Computed values

We ran HSE06 on C8H22I4N2Pb (space group P21/c) and found that its theoretical Eg^dir is 2.83 eV, its theoretical SOC-corrected band gap is 2.04 eV and its theoretical spin-orbit-corrected direct band-gap energy is 2.04 eV.

We ran HSE06 on SrCaMnGeO6 (space group Pc) and found that its theoretical Eg^dir is 2.11 eV and its theoretical SOC-corrected band gap is 1.94 eV.

We ran r²SCAN+rVV10 on PbCd₂Cl₆ (space group P-31m, trigonal) and found that its theoretical Eg^dir is 3.96 eV and its theoretical SOC-corrected band gap is 3.31 eV.

When Hf₃SiO₈ (space group P-43m, cubic) is calculated with HSE06, the theoretical Eg^dir is 6.10 eV.